Calculated properties

Ag2SbTe in Amm2, orthorhombic / DFT (r2SCAN) / conventional cell volume 191.8 Å³ / number of atoms in the cell 8